DFT results

Formula; Space group; Method; Result
magnesium gold germanide MgAu6Ge2; C2/m, No. 12; r2SCAN meta-GGA; "energy above hull 126 meV/atom; cohesive energy 3.39 eV/atom; states at Fermi level 0.27 per eV per atom; unenhanced Sommerfeld coefficient 5.85 mJ/(mol K²); density 13.36 g/cm³; formation energy with spin-orbit coupling -0.062 eV/atom"
EuCrOsO6; P-31c; r2SCAN meta-GGA; "energy above hull 29 meV/atom; cohesive energy 5.52 eV/atom; states at Fermi level 0.55 per eV per atom; unenhanced Sommerfeld coefficient 11.61 mJ/(mol K²); density 7.19 g/cm³; formation energy with spin-orbit coupling -2.100 eV/atom"
Sc6Ge2SiTe3; C2/m, No. 12; r2SCAN meta-GGA; "energy above hull 31 meV/atom; cohesive energy 4.76 eV/atom; states at Fermi level 0.14 per eV per atom; unenhanced Sommerfeld coefficient 4.1 mJ/(mol K²); density 4.90 g/cm³; formation energy with spin-orbit coupling -1.143 eV/atom"
calcium copper aluminum germanide Ca2CuAl4Ge2; I4/mmm, No. 139; r2SCAN meta-GGA; "energy above hull 29 meV/atom; cohesive energy 3.79 eV/atom; states at Fermi level 0.31 per eV per atom; unenhanced Sommerfeld coefficient 6.48 mJ/(mol K²); density 3.77 g/cm³"